YNiGe2 [Cmcm], (131) facet by r²SCAN (remark: on (131), next to Ni and Y) -> r2SCAN final-state (FS) energy of H2 split into neighbouring adsorbates -0.28 eV